Task: estimate the r2SCAN result for a ScSi/ZnO(0001) stack.
Answer: interface energy E_int -5.01 J/m^2

Q: What does r2SCAN give for a Nb3Ir/Ga2AsSb(110) stack?
A: The interface energy E_int is 0.87 J/m^2.

Task: estimate the r2SCAN result for a Mg/Cd2SeTe(001) stack.
Answer: interface energy E_int -0.81 J/m^2

Q: What does r2SCAN give for an YNi/GaAs(001) stack?
A: The interface energy E_int is -1.31 J/m^2.